First-principles data

compound  symmetry  case  theory  remark  result
LaNiPdAl5  Imm2  -  r2SCAN  -  E_f -0.69 eV/atom
Fd-3m HfW2(111) on P42/mnm CrO2(101)  -  -  r2SCAN+rVV10  -  ideal work of separation 5.26 J/m2; d_min (film–substrate) 2.04 angstrom; contact potential difference Φ(HfW2) − Φ(CrO2) -2.07 eV
EuBiVO5  P-1  -  r2SCAN  -  5d-projected local density of states at the Fermi level per eV per europium atom 0.019; 4f-projected local density of states at the Fermi level per eV per europium atom 2.60; 6s-projected local density of states at the Fermi level per eV per bismuth atom 0.001; 6p-projected local density of states at the Fermi level per eV per bismuth atom 0.079; 3d-projected local density of states at the Fermi level per eV per vanadium atom 0.42; 2p-projected local density of states at the Fermi level per eV per oxygen atom 0.034
YNi4As  Cmmm  -  r2SCAN  -  closest Ni–As contact distance 2.41 angstrom; closest Y–Ni contact distance 2.77 angstrom
C6H8CdN10O2  Fdd2  -  r2SCAN+rVV10  -  nitrogen 2p occupation number per atom 3.5; occupied N 2p band center relative to the valence band maximum -4.24 eV; hydrogen 1s occupation number per atom 0.6; occupied H 1s band center relative to the valence band maximum -5.02 eV
Cs3KAg2Sb2  Pm  -  PBEsol  doubtful  conduction-band effective mass 0.43 mₑ
Mg2Al2Se4S  P-3m1  calculated at 300 K  r2SCAN+rVV10  -  median speed of the phonons responsible for heat conduction along the hardest heat-flow direction 1.3 km/s; median phonon lifetime (heat-carrying modes, minimum-κ direction) 58 ps
Y3Mg2VS8  R-3m  -  r2SCAN  -  Y-projected mean phonon frequency 149 cm^-1; Mg-projected mean phonon frequency 234 cm^-1; V-projected mean phonon frequency 182 cm^-1; S-projected mean phonon frequency 233 cm^-1
AgAuIn2Se4  I-42m  -  r2SCAN+rVV10  -  indium 5p occupation number per atom 1.5; selenium 4p occupation number per atom 4.6; normalized first moment of the occupied Se 4p projected density of states about EF -3.38 eV
BaFeTeO6  P312  (11-20)-oriented surface, film thickness 5.1 Å  r2SCAN+rVV10  -  net spin moment 0.44 Bohr magnetons per atom
K4TeSe  P4/mmm  -  vdW-DF-cx  -  E_f -1.18 eV/atom
cadmium(II) telluride (CdTe)  -  complex formed by a gallium-for-cadmium substitution and an interstitial hydrogen atom  r2SCAN  -  (0/2+) thermodynamic transition level above the valence band edge 0.30 eV